formula  symmetry  case  functional  remark  result
amorphous Ta19.9La6.9Hf4.4O68.8  -  -  r2SCAN+rVV10  a learned potential made the glass  volumetric mass density 7.795 g/cm^3; Young's modulus of elasticity 96.124 GPa; average cation CN 6.339; average nearest-neighbor bond length 2.145 angstrom; ΔE_f -3.308 eV atom⁻¹
Ti2Pd3Au  P4mm, No. 99  -  DFT (r2SCAN)  -  unscreened Drude plasma frequency ħω_p 3.84 eV; minimum Drude plasma frequency over polarization directions 2.88 eV; lowest plasmon energy 10.83 eV; solar absorptance of an opaque sample 48 %; T_vis of a 10 nm film 19 %; energy width ΔE of the hyperbolic window 0.00 eV
BaCu2O2  I41/amd, No. 141  (100)-oriented surface, a half layer of Cu termination above BaCuO2, from the bulk band edges  hybrid DFT (HSE06)  -  conduction band minimum below the vacuum level 1.49 eV
In2O(PO4)  P-1  (01-1) surface, ending in O over O  DFT (r2SCAN)  -  γ_surf 1.21 J/m²
Fe3Ni8  C2/m  -  DFT (r2SCAN)  -  formation energy -0.10 eV atom⁻¹
Cr/ZnO(000-1) Schottky junction  -  -  DFT (r2SCAN)  -  interface energy per unit area -0.04 J/m²
NbAs6O12  R-3, No. 148  -  DFT (r2SCAN)  -  formation energy -1.54 eV atom⁻¹
YHfCu10  Pmmm, No. 47  -  DFT (r2SCAN)  -  average atomic basin volume of yttrium from Bader analysis 15.2 Å^3; average atomic basin volume of hafnium from Bader analysis 15.2 Å^3; average atomic basin volume of copper from Bader analysis 13.8 Å^3